{"compound": "calcite (CaCO3)", "system": "at 4 gigapascals", "measured": "CaCO3 (R-3c) at ambient pressure: refractive index = 1.59 (powder, mean index)", "method": "HSE06+BSE", "EB of the lowest-lying direct exciton [eV]": 3.039, "energy of the first bright exciton [eV]": 5.947, "index of refraction n at a wavelength of 589 nm accounting for electron-hole attraction": 1.731}
{"compound": "TlCuCoCl6", "space_group": "P1", "method": "r2SCAN+U+rVV10", "convex hull distance ΔE_hull [meV per atom]": 64, "mass density [g cm⁻³]": 4.21, "formation energy per atom including spin-orbit coupling [eV/atom]": -0.844}
{"compound": "monoclinic La2Cr2C2N", "space_group": "C2/m", "method": "r2SCAN", "ħω_p [eV]": 2.51, "rms electron group velocity at EF [×10⁵ m/s]": 2.57, "λ × ρ0 [×10⁻¹⁶ Ω m²]": 21.7, "smallest principal plasma frequency [eV]": 1.59, "ωp,max [eV]": 3.53, "ρλ product along the best axis [×10⁻¹⁶ Ω m²]": 11.6}
{"compound": "hexagonal TiVO2", "space_group": "P63/mmc", "method": "r2SCAN", "B [GPa]": 220, "elastic shear modulus [GPa]": 137, "Young's modulus of elasticity [GPa]": 341}